Calculations on PoTeSe4 [P2/m] with PET-MAD-S 1.6+D3(BJ) (machine-learned potential) yield a lowest optical-branch frequency at the BZ center (negative for an imaginary mode) of 19.75 cm-1.
With PET-OMat-S+D3(BJ) (machine-learned potential), we obtain for CuGaSeTe [I212121] (+1.6% biaxial strain parallel to (100)) a lowest optical-branch frequency at the BZ center (negative for an imaginary mode) of 49.84 cm-1.